Calculated properties

compound & symmetry & case & functional & remark & defect formation energy ΔH$_{D}$,q (q = +1, E$_{F}$ = E$_{V}$) [eV] & defect formation energy ΔH$_{D}$,q (q = 0, E$_{F}$ = E$_{V}$) [eV] & defect formation energy ΔH$_{D}$,q (q = -1, E$_{F}$ = E$_{V}$) [eV] \\
\hline
Ba$_{2}$Y(CO$_{3}$)$_{2}$F$_{3}$ & Pbcn & fluorine monovacancy, site 4c at 0 0.1 0.25, in the growth that favours it most & r²SCAN with HSE06 band edges & further charges may be stable & -2.68 & 2.61 & 8.52 \\